At the DFT-r2SCAN level, Sr₁₂RuGe₃H₆O₄ (space group Im3̄, no. 204) shows a unit cell volume of 1036 Å³ and a number of atoms in the cell of 52.